According to PBE+D3(BJ), trigonal Pb2CaI6 [P3m1, no. 156] has a cell volume V of 369.1 Å³ and a number of formula units Z of 1.
According to DFT (r2SCAN), triclinic Cs3GaF6 [P-1, no. 2] has a cell volume V of 206.8 Å³, a number of formula units Z of 1 and a volume per atom of 20.68 Å³.
According to SevenNet-0 (machine-learned potential), rhombohedral Mg3HgZn3O7 [R3m, no. 160] has a cell volume (hexagonal axes, 42 atoms) of 549.1 Å³.
At the SevenNet-0 (machine-learned potential) level, tetragonal Mg2La3In [P4/mmm, no. 123] shows a volume of the conventional unit cell of 186.7 Å³, a number of formula units Z of 1 and a volume per atom of 31.12 Å³.